Computed values

Calculations on Ag3CrF7 (Cm) with r²SCAN+U yield a rms displacement at 298 K (Ag, a) of 0.133 Å, a rms displacement at 298 K (Ag, b) of 0.153 Å, a rms displacement at 298 K (Ag, c) of 0.153 Å, a rms displacement at 298 K (Cr, a) of 0.107 Å, a rms displacement at 298 K (Cr, b) of 0.108 Å and a rms displacement at 298 K (Cr, c) of 0.108 Å.